Calculated properties

## V2MnS6 (C2/m, No. 12)
r2SCAN+rVV10 results
relative change in magnetic moment per unit volumetric strain, (dM/M)/(dV/V): 0.33
modulus of hydrostatic compression: 34.7 GPa

## HgSiSe3 (P-1, No. 2)
r2SCAN+rVV10 results
electron effective mass: 1.20 m0

## amorphous C0.82Si0.18 (density 2.303 g/cm³)
r2SCAN+rVV10 results
remark: a learned potential made the glass; this method failed its lab check; its conductivities tend to be low
Allen-Feldman thermal conductivity at 600 K: 1.64 W/(m·K)

## WSc3O6 (P-1, No. 2)
HSE06 results
calculated band-gap energy: 2.31 eV

## CrInF3 (C2/m, No. 12)
r2SCAN+U+rVV10 results
electron effective mass: 0.30 m0

## La2YMgN (P4/mmm)
r2SCAN+rVV10 results
ħω_p (intraband, unscreened): 3.46 eV
minimum unscreened plasma energy over polarizations: 3.13 eV
lowest bulk plasmon energy: 10.94 eV
LSPR quality factor −ε′/ε″ (λ = 633 nm): 0.11
total solar absorptance of an opaque surface: 47 %
visible transmittance T_vis at a film thickness of 10 nm: 30 %

## K2BiPuS4 (P2/m)
r2SCAN+rVV10 results
electric field gradient Vzz at Bi: 5.30 ×10²¹ V/m²
η of the EFG at Bi: 0.74
magnitude of the Bi quadrupole coupling constant: 54.1 MHz
highest-frequency Bi NQR line: 8.60 MHz

## Cs2GeCl4 (C2/m, No. 12), (111) slab
r2SCAN+rVV10 results
surface formation energy: 0.23 J/m^2

## Sn2Ni2Ba (P4/nmm, No. 129)
r²SCAN results
absorption cross section per unit volume of a small sphere in water from 400 to 700 nm: 26 μm²/μm³
absorption cross section per unit volume of a small sphere in water from 700 to 1350 nm: 7.0 μm²/μm³

## Sc2LuS4 (C2/m, No. 12)
optB88-vdW results
near-Fermi-level density of states (DOS, window half-width ≈ 0.4 eV): 0.330 states/eV per atom

## GaInSe3 (C2/m, No. 12), free-standing 2D crystal, thickness 1 layer
EV93 results
calculated minimum vertical band gap: 1.766 eV

## PdV (Pmma, No. 51)
PET-OMAD-S (machine-learned potential) results
atomic volume: 13.6 A^3/atom